Task: estimate the DFT (r2SCAN) result for SrNb2V2O11 (Cm).
Answer: niobium 4d occupation number per atom 2.4, centre of gravity of the occupied Nb 4d states with respect to the top of the valence band -3.73 eV, vanadium 3d occupation number per atom 2.9, centre of gravity of the occupied V 3d states with respect to the top of the valence band -3.02 eV, oxygen 2p occupation number per atom 4.8 and centre of gravity of the occupied O 2p states with respect to the top of the valence band -2.13 eV

Task: estimate the r²SCAN+rVV10 result for a random alloy of Ca4Bi0.467P1.533O (I4/mmm).
Answer: average Ca–Bi nearest-neighbor distance 3.25 Å and average Ca–P nearest-neighbor distance 3.11 Å

Task: estimate the DFT (r2SCAN) result for CoPdAs6 (C2/m, #12).
Answer: average net Bader charge per Co atom 0.17 e, average net Bader charge per Pd atom -0.13 e and average net Bader charge per As atom -0.01 e

Task: estimate the HSE06 + spin-orbit coupling result for conduction electrons in Ba(SCN)Cl (P2_1/m, #11).
Answer: 900 K Seebeck coefficient when doped to 1e+18 carriers per cubic centimeter -755 uV/K, 900 K Seebeck coefficient when doped to 1e+19 carriers per cubic centimeter -557 uV/K, 900 K Seebeck coefficient when doped to 1e+20 carriers per cubic centimeter -360 uV/K and 900 K Seebeck coefficient when doped to 1e+21 carriers per cubic centimeter -171 uV/K